## monoclinic Lu3PO3 (C2/m)
r2SCAN meta-GGA results
shortest Lu–O distance: 2.12 angstrom
shortest Lu–P distance: 2.90 angstrom

## orthorhombic lanthanum thorium sulfide (La2ThS5) (Pnma)
r2SCAN meta-GGA results
shortest Th–S distance: 2.75 angstrom
shortest La–S distance: 2.94 angstrom

## hexagonal SrCa2Cu6 intermetallic (P6/mmm)
r2SCAN meta-GGA results
nearest-neighbour Cu–Cu distance: 2.38 angstrom
shortest Ca–Cu distance: 3.13 angstrom
shortest Sr–Cu distance: 3.15 angstrom

## monoclinic barium gold phosphide (Ba6AuP2) (C2/m)
r2SCAN+rVV10 results
shortest Ba–P distance: 3.14 angstrom
shortest Ba–Au distance: 3.26 angstrom

## ZrPt (Cmcm)
r2SCAN meta-GGA results
shortest Zr–Pt distance: 2.77 angstrom

## monoclinic Ba6CuAg2 intermetallic (P21/c)
r2SCAN meta-GGA results
shortest Ba–Cu distance: 3.11 angstrom
shortest Ba–Ag distance: 3.43 angstrom

## VCoAs (P21/m)
r2SCAN meta-GGA results
shortest Co–As distance: 2.28 angstrom
shortest V–As distance: 2.49 angstrom

## triclinic C15H12N2O4S (P-1)
r2SCAN+rVV10 results
shortest H–N distance: 1.01 angstrom
shortest C–H distance: 1.08 angstrom
shortest C–N distance: 1.16 angstrom
shortest C–O distance: 1.35 angstrom
nearest-neighbour C–C distance: 1.37 angstrom
shortest C–S distance: 1.71 angstrom

## tetragonal Ba2IClF2 (P4mm)
r2SCAN+rVV10 results
shortest Ba–F distance: 2.60 angstrom
shortest Ba–Cl distance: 3.28 angstrom
shortest Ba–I distance: 3.54 angstrom

## PbS2 (Pa-3)
r2SCAN+rVV10 results
nearest-neighbour S–S distance: 2.08 angstrom
shortest Pb–S distance: 2.97 angstrom

## tetragonal Ti2PdSn intermetallic (I4/mmm)
r2SCAN meta-GGA results
shortest Pd–Sn distance: 2.85 angstrom
nearest-neighbour Ti–Ti distance: 2.85 angstrom

## cubic CaYZnAl intermetallic (F-43m)
r2SCAN meta-GGA results
shortest Ca–Al distance: 3.15 angstrom
shortest Ca–Zn distance: 3.15 angstrom
shortest Y–Zn distance: 3.15 angstrom

## Rb4Pu3SbTe8 (R-3m)
r2SCAN+rVV10 results
shortest Sb–Te distance: 3.11 angstrom
shortest Pu–Te distance: 3.16 angstrom
shortest Rb–Te distance: 3.62 angstrom

## Ba3Ag4Ge2 (C2/m)
r2SCAN meta-GGA results
shortest Ag–Ge distance: 2.59 angstrom
shortest Ba–Ag distance: 3.44 angstrom

## orthorhombic La4CBiTe (Cmcm)
r2SCAN+rVV10 results
shortest La–C distance: 2.34 angstrom
shortest La–Bi distance: 3.32 angstrom
shortest La–Te distance: 3.41 angstrom

## orthorhombic francium magnesium cobalt fluoride (FrMgCoF6) (Imma)
r2SCAN+U results
shortest Co–F distance: 1.89 angstrom
shortest Mg–F distance: 1.94 angstrom
shortest Fr–F distance: 3.11 angstrom

## tetragonal Si3C (P-4m2)
r2SCAN meta-GGA results
shortest Si–C distance: 1.99 angstrom
nearest-neighbour Si–Si distance: 2.27 angstrom

## monoclinic Na3SiTe3 (P21/c)
r2SCAN+rVV10 results
nearest-neighbour Si–Si distance: 2.36 angstrom
shortest Si–Te distance: 2.51 angstrom
shortest Na–Te distance: 3.06 angstrom

## tetragonal CaYMg2 intermetallic (P4/mmm)
r2SCAN meta-GGA results
shortest Ca–Mg distance: 3.36 angstrom
shortest Y–Mg distance: 3.36 angstrom

## orthorhombic strontium cerium silver fluoride (SrCeAg2F8) (Pmmm)
r2SCAN meta-GGA results
shortest Ce–F distance: 2.22 angstrom
shortest Ag–F distance: 2.39 angstrom
shortest Sr–F distance: 2.44 angstrom

## tetragonal calcium lanthanum tin oxide (CaLa2SnO) (P4/mmm)
r2SCAN+rVV10 results
shortest Ca–O distance: 2.39 angstrom
shortest La–O distance: 2.54 angstrom
shortest La–Sn distance: 3.49 angstrom

## tetragonal Ir2Pt intermetallic (I4/mmm)
r2SCAN meta-GGA results
nearest-neighbour Ir–Ir distance: 2.65 angstrom
nearest-neighbour Pt–Pt distance: 2.74 angstrom

## La2UO6 (Immm)
r2SCAN meta-GGA results
shortest U–O distance: 2.14 angstrom
shortest La–O distance: 2.44 angstrom

## trigonal barium indium ruthenium oxide (Ba2InRuO6) (P-3m1)
r2SCAN meta-GGA results
shortest Ru–O distance: 1.94 angstrom
shortest In–O distance: 2.09 angstrom
shortest Ba–O distance: 2.82 angstrom